## B2 Ca3 N4 in Pnnm, H(i) center
hybrid DFT (HSE06) results
(+/-) transition level above the valence band: 2.52 eV
(+/-) transition level below the conduction band: 1.05 eV

## Pt1 Ta1 in Pmma, +2% axial strain in the [001] direction
hybrid DFT (HSE06) results
softest optical mode frequency at q = 0 (negative if unstable): 47.57 cm^-1

## Au2 Sr1 Zn4 in P4_2/mnm
DFT (r2SCAN) results
bulk modulus B0: 81 GPa

## Al1 K1 Te2 in I4/mcm
DFT (r2SCAN) results
G: 13.9 GPa
E: 34.2 GPa

## 2H-AlN, Pt(Al) center, 1 of 36 replaced
hybrid DFT (HSE06) results
calculated max. energy gap near EF: 1.990 eV
calculated energy of the lowest unoccupied state relative to the highest occupied state: 1.821 eV
net spin magnetic moment per cell: 3 Bohr magnetons
largest local spin magnetic moment μ_spin: 1.207 Bohr magnetons
measured: undoped AlN (wurtzite, P63mc): band gap 6.0 eV (300 K)

## Y4GeTe3 in I4/mmm
r2SCAN+rVV10 results
real part of the dielectric function at 633 nm: 5.4
ε″(633 nm): 7.0

## ordered Mg0.75Cd0.25Se in I-42m
r2SCAN+rVV10 results
density: 3.92 g/cm³
energy above the convex hull of competing phases: 15 meV atom⁻¹
cohesive energy Ec: 3.46 eV atom⁻¹

## As1 Ga1 S1 Zn1 in R3m
DFT (r2SCAN) results
Vzz at the S nucleus: 2.07 ×10²¹ V/m²
asymmetry parameter of the electric field gradient at S: 0.00
S quadrupolar coupling constant CQ (absolute value): 3.48 MHz
max. NQR freq. (S): 1.74 MHz